Simulation summary

formula  space group  system  theory  remark  result
triclinic NiP4O11  P-1, no. 2  -  r²SCAN+U  -  enthalpy of formation -2.22 eV per atom
orthorhombic Zr5Co2In4  Pbam, no. 55  -  DFT (r2SCAN)  -  volume 19.8 Å3/atom
glassy In19.8Sn16.8O63.4  -  -  r²SCAN+rVV10  a learned potential made the glass  volumetric mass density 6.73 g/cc
trigonal MgPd2ZnAl2  P-3m1, no. 164  -  DFT (r2SCAN)  -  volume-normalised absorption cross-section of a small spherical particle in water over 400–700 nm 16 μm²/μm³; volume-normalised absorption cross-section of a small spherical particle in water over 700–1350 nm 5.2 μm²/μm³
monoclinic Ag2Zn3F8  C2/m, no. 12  Zn vacancy (VZn), 2a (0, 0, 0)  r²SCAN with HSE06 band edges  further charges may be stable  zero-phonon line for electron capture in charge state -1 0.79 eV; Franck–Condon shift for electron capture at charge -1 1.20 eV; mean phonon energy ħω for electron capture at q = -1 44 meV; lower limit of the Huang-Rhys parameter for electron capture at q = -1 27.6; classical CC-diagram barrier to nonradiative electron trapping by a defect of charge -1 0.04 eV
tetragonal RbAuO  I4/mmm, no. 139  -  DFT (r2SCAN)  -  11 component of the elastic stiffness tensor in Voigt notation 56.6 GPa; 12 component of the elastic stiffness tensor in Voigt notation 24.3 GPa; 13 component of the elastic stiffness tensor in Voigt notation 14.7 GPa; 33 component of the elastic stiffness tensor in Voigt notation 56.7 GPa; 44 component of the elastic stiffness tensor in Voigt notation 7.4 GPa; 66 component of the elastic stiffness tensor in Voigt notation 18.0 GPa
monoclinic C5H5Br3GaN  P2_1/c, no. 14  -  hybrid DFT (HSE06)  -  calculated energy gap 4.83 eV
tetragonal TiNbAs  P4/nmm, no. 129  -  PET-OMat-S (machine-learned potential)  -  Hill-averaged shear modulus GH 67.57 GPa; E_VRH 175.3 GPa; second-order elastic constant C11 233.5 GPa; second-order elastic constant C12 104.4 GPa; second-order elastic constant C13 84.55 GPa; second-order elastic constant C33 286.2 GPa
monoclinic Tl3PmTb2S6  C2/m, no. 12  -  r²SCAN+rVV10  -  enthalpy of formation -1.72 eV per atom
tetragonal BaCaMnO4  I4mm, no. 107  +1.5% axial strain in the [001] direction  PBEsol+DMFT  -  long-time d-shell moment in the paramagnet (maximum over sites) 2.923 Bohr magnetons; maximum instantaneous local moment of a d shell 3.131 Bohr magnetons
trigonal BaTbNpO6  P-31c, no. 163  -  DFT (r2SCAN)  -  Np–O nearest-neighbor distance 2.02 Å; Tb–O nearest-neighbor distance 2.27 Å; Ba–O nearest-neighbor distance 2.73 Å
Sn(100) deposited on Sc2O3(110)  -  -  r²SCAN+rVV10  -  metal–substrate distance 2.31 Å